Computed values

* Y₈FeGa₂ intermetallic [C2/m, No. 12]: DFT (r2SCAN) energy above the ground-state hull 112 meV per atom, cohesive energy Ec 4.12 eV/atom, DOS at EF 0.83 per eV per atom, bare electronic specific heat coefficient γ 21.6 mJ/(mol K²), theoretical density 5.06 g cm⁻³
* Zr₂FeZn intermetallic [P4/mmm, No. 123]: DFT (r2SCAN) energy above the ground-state hull 52 meV per atom, cohesive energy Ec 4.56 eV/atom, DOS at EF 0.72 per eV per atom, bare electronic specific heat coefficient γ 6.76 mJ/(mol K²), theoretical density 7.16 g cm⁻³
* Tm3Pt [Pnma]: DFT (r2SCAN) energy above the ground-state hull 8 meV per atom, DOS at EF 0.94 per eV per atom, bare electronic specific heat coefficient γ 8.88 mJ/(mol K²), theoretical density 11.23 g cm⁻³, total magnetic moment μ_tot excluding 4f electrons 0.40 μB per formula unit, formation energy with SOC -0.821 eV/atom
* TiCuZn₂ intermetallic [F4̄3m, No. 216]: DFT (r2SCAN) energy above the ground-state hull 52 meV per atom, cohesive energy Ec 3.06 eV/atom, DOS at EF 0.44 per eV per atom, bare electronic specific heat coefficient γ 4.12 mJ/(mol K²), theoretical density 7.37 g cm⁻³
* PSiTa₄ [P4/mcc, No. 124]: DFT (r2SCAN) energy above the ground-state hull 71 meV per atom, cohesive energy Ec 7.29 eV/atom, DOS at EF 0.59 per eV per atom, bare electronic specific heat coefficient γ 8.40 mJ/(mol K²), theoretical density 13.79 g cm⁻³, formation energy with SOC -0.661 eV/atom
* ZrTi₄Co intermetallic [P4/mmm, No. 123]: PBEsol+DMFT Sommerfeld coefficient 16.668 mJ/(mol K²)
* YHfCu₄ intermetallic [P4/mmm, No. 123]: DFT (r2SCAN) energy above the ground-state hull 85 meV per atom, cohesive energy Ec 4.47 eV/atom, DOS at EF 0.37 per eV per atom, bare electronic specific heat coefficient γ 5.16 mJ/(mol K²), theoretical density 8.97 g cm⁻³, formation energy with SOC -0.129 eV/atom
* Pd₂Al₃ (Al → Zn substitution at 2 of 12 Al sites): DFT (r2SCAN) volume change on formation from the elements 3.32 %, formation energy -0.7444 eV/atom, decomposition energy (compound minus competing phases) 0.0340 eV/atom
* Ni₃P₂Se₈ [P3̄m1, No. 164]: r2SCAN+rVV10 molar heat capacity at constant volume at 50 K 103 J/(mol K), molar heat capacity at constant volume at 100 K 192 J/(mol K), molar heat capacity at constant volume at 200 K 269 J/(mol K), molar heat capacity at constant volume at 298 K 295 J/(mol K), molar heat capacity at constant volume at 600 K 316 J/(mol K), molar heat capacity at constant volume at 1000 K 321 J/(mol K)
* PtCo4Pd [P3m1]: PBEsol+DMFT Sommerfeld coefficient 114.84 mJ/(mol K²)
* calcium platinum aluminum silicide Ca₃PtAl₃Si₂ [P6̄2m, No. 189]: DFT (r2SCAN) energy above the ground-state hull 18 meV per atom, cohesive energy Ec 4.28 eV/atom, DOS at EF 0.34 per eV per atom, bare electronic specific heat coefficient γ 7.29 mJ/(mol K²), theoretical density 4.19 g cm⁻³, formation energy with SOC -0.715 eV/atom
* palladium silver arsenide Pd₅AgAs [P4/mmm, No. 123]: DFT (r2SCAN) energy above the ground-state hull 24 meV per atom, cohesive energy Ec 3.97 eV/atom, DOS at EF 0.36 per eV per atom, bare electronic specific heat coefficient γ 5.88 mJ/(mol K²), theoretical density 10.6 g cm⁻³
* copper tantalum sulfide CuTa₄S₈ [F4̄3m, No. 216]: DFT (r2SCAN) energy above the ground-state hull 56 meV per atom, cohesive energy Ec 5.66 eV/atom, DOS at EF 0.51 per eV per atom, bare electronic specific heat coefficient γ 15.6 mJ/(mol K²), theoretical density 7.11 g cm⁻³, formation energy with SOC -1.087 eV/atom
* Ag4Au3Sn2 [C2/m]: DFT (r2SCAN) energy above the ground-state hull 63 meV per atom, cohesive energy Ec 3.16 eV/atom, DOS at EF 0.30 per eV per atom, bare electronic specific heat coefficient γ 6.39 mJ/(mol K²), theoretical density 12.42 g cm⁻³, formation energy with SOC -0.018 eV/atom
* La3Ga2Si3 [Cmcm]: DFT (r2SCAN) energy above the ground-state hull 75 meV per atom, cohesive energy Ec 4.67 eV/atom, DOS at EF 0.45 per eV per atom, bare electronic specific heat coefficient γ 8.40 mJ/(mol K²), theoretical density 5.62 g cm⁻³
* amorphous Ga₂₀Mg₇₀Zn₁₀: DFT (r2SCAN) (remark: a learned potential made the glass) electronic density of states at the Fermi energy 0.34 per eV per atom, γ_band 0.95 ×10⁻⁴ k_B/K per atom